First-principles data

Q: What does r²SCAN give for a neutral vacant Ca site (Va(Ca)) in CaZn₂As₂ in P3̄m1 (Ca-rich)?
A: The E_f (unrelaxed) is 3.87 eV and the net moment change is 0.0 Bohr magnetons.

Q: What does r²SCAN give for SrGaPaO₅ in C2/c?
A: The V/N is 15.7 Å³ per atom.

Task: estimate the r²SCAN+U result for K₂NiO₂ in I4/mmm (calculated at 300 K).
Answer: median mean free path of heat carriers 12 nm, median group velocity of heat-carrying phonons 2.0 km/s and κ-weighted median phonon relaxation time 5.7 ps

Q: What does r²SCAN+rVV10 give for R3m BaTiO₃(112̄0) covered by Fm3̄m Ag(110)?
A: The shortest interatomic distance across the interface is 2.33 Å and the interface dipole is 0.660 eV.

Task: estimate the r²SCAN+rVV10 result for Ba₃CaS₄ in P4/mmm.
Answer: E above hull 70 meV atom⁻¹, cohesion energy 5.04 eV atom⁻¹ and calculated density 3.95 g/cm³

Q: What does r²SCAN+DMFT at 600 K, paramagnetic give for Sr₅Ti₅O₁₃ in P1̄?
A: The DMFT instantaneous local magnetic moment is 1.375 Bohr magnetons, the long-time local moment from DMFT is 0.67 Bohr magnetons and the charge gap of the paramagnetic DMFT solution is 0.0 eV.

Task: estimate the HSE06 result for RbTa(PO₄)₂ in P3̄.
Answer: calculated band gap 5.38 eV

Task: estimate the r²SCAN result for Mg₃Rh₅Si₂ in P4/mbm.
Answer: density of states at the Fermi level 0.31 per eV per atom

Q: What does r²SCAN give for HfNb₂Ga₄ in I4/mmm?
A: The mean atoms-in-molecules (AIM) charge on Hf is 1.46 e, the mean atoms-in-molecules (AIM) charge on Nb is 0.65 e and the mean atoms-in-molecules (AIM) charge on Ga is -0.69 e.

Q: What does r²SCAN give for Ta₄AlGe in P4/mcc?
A: The density of states at the Fermi level is 0.51 per eV per atom.

Q: What does r²SCAN+rVV10 give for melt-quenched amorphous (SiO₂)₀.₉₃(CaO)₀.₀₇ (remark: a learned potential made the glass)?
A: The mass density (ρ) is 2.347 g/cm³, the E is 70.829 GPa, the mean cationic coordination number ⟨CN⟩ is 4.074, the mean bond length ⟨d⟩ is 1.686 Å and the formation energy per atom (E_form) is -2.997 eV atom⁻¹.

Q: What does r²SCAN give for La₃Pt₅ in P6̄2m?
A: The compression modulus is 116 GPa.